When RhAl3 (Pm-3m) is calculated with DFT (PBE), the lowest optical phonon at the zone centre (negative if imaginary) is 129.9 cm⁻¹. We ran r2SCAN+rVV10 on Na2RuONCl5 (Pmn21, no. 31) and found that its formation energy is -1.26 eV/atom.